Computed values

Within SevenNet-0+D3(BJ) (machine-learned potential), tetragonal PbTiO3 (space group P4mm) is found to have a conventional cell volume (5 atoms) of 64.13 Å³ and a volume per atom of 12.83 Å³.
ZnGeAs2 (space group Fdd2) was studied in DFT-PBEsol, where its conventional cell volume (Z = 8) equals 717.5 Å³.
scheelite-type PbWO4 (space group I4_1/a) was studied in DFT-PBEsol, where its conventional cell volume (Z = 4) equals 355.4 Å³.
Ba3Au (space group Cmcm) was studied in r2SCAN+rVV10, where its conventional cell volume (16 atoms) equals 751.3 Å³.
ErCrTeO6 (space group P-31c) was studied in r2SCAN+U, where its conventional cell volume (18 atoms) equals 216.7 Å³.
Within DFT-PBEsol, InAlN2 (space group P-6m2) is found to have a conventional cell volume of 50.35 Å³ and a number of formula units Z of 1.
In4Sb (space group P-3m1) was studied in DFT-r2SCAN (remark: doubtful: differences from other cells or methods may come from unequal k-meshes, smearings or other settings), where its conventional cell volume equals 134.5 Å³, its number of atoms in the cell equals 5 and its volume per atom equals 26.89 Å³.
Na2ZnGeO4 (space group Pc) was studied in DFT-r2SCAN, where its conventional cell volume (Z = 2) equals 211.7 Å³ and its volume per atom equals 13.23 Å³.
beta-FeB was studied in CHGNet 0.3.0 (machine-learned potential), where its conventional cell volume (8 atoms) equals 63.95 Å³.
Within r2SCAN+rVV10, LaMn2ThTe8 (space group P4mm) is found to have a conventional cell volume (Z = 1) of 388.2 Å³.
SnBiSbTe4 (space group R3m) was studied in optB88-vdW, where its conventional cell volume (hexagonal axes, 21 atoms) equals 743.9 Å³ and its volume per atom equals 35.42 Å³.
cubic Na3SbSe4 (space group I-43m) was studied in PBEsol+D3(BJ), where its conventional cell volume equals 374.7 Å³, its number of formula units Z equals 2 and its volume per atom equals 23.42 Å³.
Within r2SCAN+rVV10, TaSe3 (space group P2_1/m) is found to have a conventional cell volume of 170.6 Å³, a number of formula units Z of 2 and a volume per atom of 21.32 Å³.
TiPd5Si4 (space group P4/mmm) was studied in DFT-HSE06, where its conventional cell volume (Z = 1) equals 142.8 Å³.
LuZrSi2 (space group Amm2) was studied in PET-OMat-S (machine-learned potential), where its conventional cell volume equals 151.1 Å³, its number of formula units Z equals 2 and its volume per atom equals 18.89 Å³.
Within r2SCAN+U, NiPdO2 (space group Pmmm) is found to have a conventional cell volume (4 atoms) of 44.48 Å³.